{"compound": "Tl4PbTe3", "space_group": "I4/mcm", "system": "element: Te", "method": "r2SCAN, initial state alone", "mean Te 3d5/2 core-electron binding energy (CEBE) neglecting final-state effects [eV]": 571.51, "range of initial-state Te 3d5/2 binding energies across sites [eV]": 0.26}